{"formula": "Hf2N2S", "sg": "Immm", "xc": "r²SCAN", "axial strain ε_a (%) at a volume strain of 1%": 0.28, "per cent change in b-axis length for a unit-cell volume change of 1 per cent": 0.25, "Δc/c_0 in percent at a ΔV/V_0 of 1%": 0.47}
{"formula": "PrCoSi", "sg": "P4/nmm", "xc": "r2SCAN+rVV10", "axial strain ε_a (%) at a volume strain of 1%": 0.12, "Δc/c_0 in percent at a ΔV/V_0 of 1%": 0.76}
{"formula": "InP4N7", "sg": "Pmn21", "xc": "r²SCAN", "axial strain ε_a (%) at a volume strain of 1%": 0.32, "per cent change in b-axis length for a unit-cell volume change of 1 per cent": 0.36, "Δc/c_0 in percent at a ΔV/V_0 of 1%": 0.33}
{"formula": "Dy(HCO2)3", "sg": "R3m", "xc": "r²SCAN", "axial strain ε_a (%) at a volume strain of 1%": 0.29, "Δc/c_0 in percent at a ΔV/V_0 of 1%": 0.42}
{"formula": "NdNi2Ge2", "sg": "I4/mmm", "xc": "r²SCAN", "axial strain ε_a (%) at a volume strain of 1%": 0.31, "Δc/c_0 in percent at a ΔV/V_0 of 1%": 0.37}
{"formula": "TlI-type SnS", "xc": "r2SCAN+rVV10", "axial strain ε_a (%) at a volume strain of 1%": 0.19, "per cent change in b-axis length for a unit-cell volume change of 1 per cent": 0.59, "Δc/c_0 in percent at a ΔV/V_0 of 1%": 0.23}
{"formula": "Th2Pd2In", "sg": "P4/mbm", "xc": "r²SCAN", "axial strain ε_a (%) at a volume strain of 1%": 0.38, "Δc/c_0 in percent at a ΔV/V_0 of 1%": 0.24}
{"formula": "Nb10Ga6C", "sg": "P-31m", "xc": "r²SCAN", "axial strain ε_a (%) at a volume strain of 1%": 0.30, "Δc/c_0 in percent at a ΔV/V_0 of 1%": 0.39}